First-principles data

1. MgMn6P4 [P-6m2]: r²SCAN net magnetic moment per formula unit 0.00 μB
2. K2PtBr4 (potassium tetrabromoplatinate) [No. 123]: r²SCAN net magnetic moment 0.00 μB per formula unit
3. anti-CdI2-type dititanium oxide: r²SCAN magnetic moment 0.00 μB per formula unit
4. BiHg8 [No. 139]: r2SCAN+rVV10 magnetic moment per formula unit 0.00 μB
5. Co2Ir12Ru [No. 87]: LDA (remark: another spin order may be lower) magnetic moment per formula unit 2.33 μB
6. Be2Rh7Th3 [No. 65]: r²SCAN total spin moment 0.00 μB/formula unit
7. Ba2O6RuSr [No. 87]: r²SCAN (remark: not the ground state) magnetic moment 2.0 μB/formula unit
8. CsEuBr3 (cesium europium bromide) [No. 62]: r2SCAN+rVV10 (remark: the magnetic order is undecided) total spin moment 7.0 μB per formula unit
9. C4Ca3N2 [No. 1]: r²SCAN total spin moment 0.00 μB/formula unit
10. As2Be [No. 20]: r²SCAN net moment per formula unit 0.00 μB
11. BaCuSi2O6 (Han purple) [No. 139]: r2SCAN+U total spin moment 0.00 μB per formula unit
12. Be16O29Pb4SrTi4 [No. 8]: r²SCAN magnetic moment 0.00 μB per formula unit
13. Ca2LiO6Pu [No. 14]: r2SCAN+U total magnetic moment 1.0 μB/formula unit
14. CaPb3 [Pm-3m]: r²SCAN net moment per formula unit 0.00 μB
15. AlMn2Pd9 [No. 164]: r2SCAN+rVV10 (remark: another spin order may be lower) net moment per formula unit 9.53 μB
16. Ge4Ta3Y2 [No. 62]: r²SCAN net moment per formula unit 0.00 μB
17. H4MnO16P4Tl2 [No. 12]: r2SCAN+U (remark: the magnetic order is undecided) magnetic moment per formula unit 3.00 μB
18. Li16Tl15Zn16CrS32 [P1]: r²SCAN (remark: the magnetic order is undecided) total magnetic moment 5.00 μB/formula unit
19. CrHfN2 [No. 123]: LDA (remark: another spin order may be lower) total spin moment 2.79 μB/formula unit
20. MoNbO9W [No. 156]: vdW-DF2 net moment 0.01 μB per formula unit
21. GaLaMn [No. 129]: TM (remark: not the ground state) total spin moment per formula unit 3.11 μB
22. Au6CuV [No. 123]: WC magnetic moment per formula unit 0.00 μB
23. MnNiSe2 [No. 164]: HSE06 (remark: doubtful) net magnetic moment per formula unit 3.0 μB
24. Br2Cu4La5Os4 [No. 164]: PBE total spin moment 0.00 μB per formula unit
25. Cs4PdSn4 [No. 143]: r²SCAN magnetic moment 0.00 μB per formula unit
26. 1T-platinum(IV) sulfide: r2SCAN+D4 net magnetic moment 0.00 μB/formula unit
27. OsRhS3 [No. 155]: r²SCAN magnetic moment 0.00 μB per formula unit
28. CsO2Sc4SnTe2 [No. 123]: r²SCAN magnetic moment 0.00 μB/formula unit
29. ErPd3Si2 [No. 74]: r²SCAN (remark: 4f moments left out) magnetic moment per formula unit 0.00 μB
30. rock salt gadolinium mononitride: vdW-DF-cx magnetic moment per formula unit 7.0 μB
31. CuGaPdRh [No. 216]: PBEsol magnetic moment 0.00 μB per formula unit
32. ZrSiTe (zirconium silicon telluride) [No. 129]: r²SCAN magnetic moment 0.00 μB/formula unit